Computed values

[DFT (r2SCAN)] Au4V in C2/m, No. 12, +3% biaxial strain in (100), no Poisson relaxation: mean distance to the nearest neighbour = 2.886 Å, shortest distance from V to its first shell of neighbours = 2.906 Å, longest distance from V to its first shell of neighbours = 2.965 Å
[r²SCAN+SOC] alpha-platinum dioxide in P-3m1, No. 164, electrons in the conduction band: highest power factor over relaxation time (300 K) = 27 ×10¹⁰ W/(m K² s), highest power factor over relaxation time (600 K) = 74 ×10¹⁰ W/(m K² s), highest power factor over relaxation time (900 K) = 110 ×10¹⁰ W/(m K² s)
[DFT (r2SCAN)] Cr2Ga in I4/mmm: nearest neighbours (Cr–Cr) = 2.55 Å, nearest neighbours (Cr–Ga) = 2.63 Å
[r²SCAN+rVV10 shifted to the HSE06 gap] C8H16N2O6 in P21/c, No. 14: refractive index at long wavelengths = 1.69, electronic permittivity = 2.87, refractive index at 589 nm = 1.73, birefringence at long wavelengths = 0.118, birefringence at 589 nm = 0.135, Abbe number = 25
[HSE06+SOC] GaSb0.375As0.625/GaSb0.25As0.75, (001) orientation, at the in-plane lattice constant of InP: electron barrier from the first layer into the second = -0.0894 eV, hole barrier from the first layer into the second = 0.0528 eV, calculated first layer's gap = 0.637 eV, calculated second layer's gap = 0.600 eV
[r²SCAN+rVV10] Sb4Te3 in R-3m: absorption of a small sphere in water (400 to 700 nm) = 7.0 μm²/μm³, absorption of a small sphere in water (700 to 1350 nm) = 1.8 μm²/μm³
[r²SCAN+U] MnCa4F10 in R-3m, No. 166: mean Bader charge (Ca) = 1.69 e, mean Bader charge (Mn) = 1.68 e, mean Bader charge (F) = -0.84 e
[DFT (r2SCAN)] MAX-phase InZr2N, (0001) facet (remark: on the Zr side of (0001), with the saddle 0.73 eV below the gas): barrier to splitting gaseous H2O in r2SCAN = 0.00 eV
[r²SCAN+rVV10 with HSE06 band edges] SrCaSe2 in P4/nmm, Li on Sr's site (remark: further charges may be stable): emission width at 300 K (electron capture at charge 0) = 0.34 eV
[DFT (r2SCAN)] Ga2Ni in Im-3m, No. 229: volume = 14.2 Å³/atom
[r²SCAN+rVV10] Mg2RaSe3 in Immm, No. 71: volume = 26.9 Å³/atom
[r²SCAN+rVV10 with HSE06 band edges] Al2InAs3 in Cc, No. 9, native As interstitial, in the growth regime where the defect forms most readily (remark: further charges may be stable): formation energy with Fermi level at valence band top (charge +3) = 2.45 eV, formation energy with Fermi level at valence band top (charge +2) = 2.65 eV, formation energy with Fermi level at valence band top (charge +1) = 2.87 eV, formation energy with Fermi level at valence band top (charge 0) = 3.44 eV, formation energy with Fermi level at valence band top (charge -1) = 4.30 eV, formation energy with Fermi level at valence band top (charge -2) = 6.94 eV
[r²SCAN+rVV10] Mo2SiTeSe5 in P2, No. 3: shear modulus = 13 GPa, Young's modulus = 33 GPa
[N12] Co2Ru10Mo3Ta in I4/mmm, No. 139, pressure: 5 GPa: volume = 13.4 Å³/atom
[DFT (r2SCAN)] PtRh3La6 in P21/m, No. 11: mean Bader basin volume (La) = 26.3 Å³, mean Bader basin volume (Rh) = 32.2 Å³, mean Bader basin volume (Pt) = 35.2 Å³
[DFT (r2SCAN)] Zn6CdSe7 in R3m, No. 160, +1.5% biaxial strain in (0001), no Poisson relaxation: electron effective mass = 0.12 m_e